{"compound": "intermetallic Sc2Zr3Zn2", "space_group": "R3m", "method": "PBEsol", "incompressibility [GPa]": 88}
{"compound": "intermetallic Sc5RuRh4", "space_group": "P4/mmm", "method": "r²SCAN", "incompressibility [GPa]": 151}
{"compound": "intermetallic YRh4Sn3", "space_group": "R-3m", "method": "r²SCAN", "incompressibility [GPa]": 126}
{"compound": "Cu4Al", "space_group": "P213", "method": "r²SCAN", "incompressibility [GPa]": 146}
{"compound": "gadolinium osmium boride GdOsB4", "space_group": "Pbam", "method": "r²SCAN", "incompressibility [GPa]": 240}
{"compound": "Ti8Nb", "space_group": "I4/mmm", "method": "r²SCAN", "incompressibility [GPa]": 118}
{"compound": "intermetallic MgZr3Zn4", "space_group": "I4/mmm", "method": "r²SCAN", "incompressibility [GPa]": 101}
{"compound": "potassium arsenide KAs", "space_group": "P212121", "method": "r2SCAN+rVV10", "incompressibility [GPa]": 20}